| Formula | Space group | System | Functional | Surface ionization energy [eV] |
|---|---|---|---|---|
| rhombohedral ordered GeTe₀.₅Se₀.₅ | R3̄m | (101̄1) surface, terminated by half a layer of Se over Ge, from the bulk band edges | HSE06 | 4.51 |
| Tl2Zn(SO4)2·6H2O | P21/c | (001) surface, ending in H (out of OH2) over half a plane of H, OH (out of OH2), 2 O, H, Tl, O, SH, O, O, H, ZnO2, H, O, O, SH, O, Tl, H, 2 O, OH2, 2 H, OH2 and 2 O, from the bulk band edges | r²SCAN | 6.76 |
| tetragonal As8 K2 Mg7 Sn2 | P4̄m2 | (001) surface | r2SCAN+rVV10 | 1.79 |
| cubic ordered Mg₀.₂₅Cd₀.₇₅O | P4̄3m | (210) surface, terminated by half a layer of Cd over O, Mg (out of MgCd) and O, from the bulk band edges | HSE06 | 6.05 |
| Mg2Al2Se5 | P-3m1 | (0001) surface, ending in Se over Al, from the bulk band edges | HSE06 | 5.42 |
| Ca2CoIrO6 | P21/c | (001) surface, ending in half a plane of Ca2O2 over 2 O, CoIr, 2 O, Ca2O2 and 2 O, from the bulk band edges | r2SCAN+U | 3.97 |
| orthorhombic Ga6 La4 O15 | Ima2 | (100) surface, terminated by half a layer of O over La₂Ga₂O₅, from the bulk band edges | r²SCAN | 6.54 |
| tetragonal F4 Fr2 Mg1 | I4/mmm | (100) surface, 6.3 Å film | HISS | 7.60 |